First-principles data

| Formula | Symmetry | Case | Functional | Remark | Result |
|---|---|---|---|---|---|
| Cs2 Li1 O4 V1 | No. 36 | - | r²SCAN | - | C44 5.6 GPa; C55 6.4 GPa; C66 11.0 GPa |
| Ca1 O9 P2 V2 | No. 62 | - | r2SCAN+U and HSE06 | - | ion-clamped dielectric constant 3.21; ionic dielectric constant 6.56; real part of the refractive index 1.79; optical birefringence 0.066; electronic zero-frequency reflectivity R(0) 0.080; electronic polarisability 17.0 Å³ per formula unit |
| Ni1 O4 Ta1 | No. 13 | at 600 K | r2SCAN+U | - | κL along a in a single 100 nm grain 3.4 W/m-K; lattice thermal conductivity along the b axis within a single 100 nm grain 2.6 W/m-K; c-axis lattice thermal conductivity of a single 100 nm grain 3.3 W/m-K |
| ZrGe2 in contact with AlP(110) | - | - | r²SCAN | - | interface energy 0.76 J/m² |
| Sr2MgMoO6 | I4/m | Mo vacancy | r2SCAN with HSE06 band edges | further charges may be stable | zero-phonon line (ZPL) for hole capture at q = -2 1.94 eV |
| Al2 Cu1 S4 | No. 111 | - | r²SCAN | - | computed band gap Eg of the nonmetallic spin channel 3.29 eV |
| ordered Mg0.5Cd0.5S | No. 122 | - | r²SCAN | - | isochoric specific heat capacity (298 K) 0.448 J/g·K |
| S3 Se1 Sn1 Ta1 | No. 156 | - | HSE06+D3(BJ) | - | E_f -0.7 eV atom⁻¹ |
| YAu3Al7 | R-3c | - | r²SCAN | - | shear modulus G 69.9 GPa; modulus of elasticity in tension 174 GPa; Poisson ratio 0.24; volumetric mass density 7.35 g/cm³; bulk modulus under hydrostatic loading 113 GPa; universal anisotropic index 0.22 |
| Cu5 Ni5 Sc2 | No. 47 | Hf_Sc center (next to 10 Cu and 8 Ni), 1 in 4 | r2SCAN+SOC | - | density of electronic states g(E) within roughly 0.4 eV on either side of the Fermi level 0.700 states/eV per atom |
| BaRh2O4 | Pmmn | - | r²SCAN | - | ∂Eg/∂p 13.7 meV/GPa; computed hydrostatic deformation potential of the gap (dE_g/dlnV) -1.80 eV; computed aV (lowest direct gap) -0.85 eV; bulk modulus under hydrostatic loading 131 GPa |
| Ga4 Ti2 Y1 | No. 139 | - | r²SCAN | - | computed bandgap energy 0.0 eV |
| Co3 Cr4 La1 O12 | No. 204 | - | r2SCAN+U | - | C11 405 GPa; C12 129 GPa; C44 90.1 GPa |
| Ba5Sb2O10 | Cmc21 | - | r²SCAN | - | max. electronic part of the linear EO coefficient r 0.42 pm/V |
| Ge1 S4 V2 | No. 227 | (311) surface | r²SCAN | - | surface energy 0.6 J/m² |
| Co2NiPtAl4 | R-3m | - | r²SCAN | - | ⟨ε2^inter⟩ (800–2500 nm) 12 |